| Formula | Space group | System | Method | Result |
|---|---|---|---|---|
| MgThI$_4$Br$_2$ | C2/m | - | DD-r²SCANH | computed band gap 4.81 eV |
| MgTi$_2$Pd$_9$ | P4/mmm | - | r²SCAN | unscreened Drude plasma frequency ħω_p 3.55 eV; minimum Drude plasma frequency over polarization directions 2.64 eV; energy of the lowest-lying plasmon 8.72 eV; negative of the ratio of the real to the imaginary part of the permittivity at 633 nm 0.14; solar absorptance α$_s$ (opaque) 38 %; luminous transmittance of a 10 nm thick film 14 % |
| Y4Au3Zn | Pmm2 | - | r²SCAN | D(E$_F$) with spin-orbit interaction 0.74 per eV per atom |
| Cu$_2$ZnSiS$_4$ (copper zinc silicon sulfide) | Pmn2$_1$ | 10 GPa | PBEsol | wavenumber of the lowest-lying optical phonon at the Brillouin zone centre (negative if imaginary) 50.51 1/cm; ε$_∞$ (isotropic average) 7.792; static refractive index n(0) averaged over directions 2.791 |